Simulation summary

* SrFe2O5 (space group Cmmm): r²SCAN+U net magnetic moment per formula unit 8.3 μB
* Bi3Cu4ScW8O32 (space group P-1, No. 2): DFT-HSE06 net moment per formula unit 0.00 μB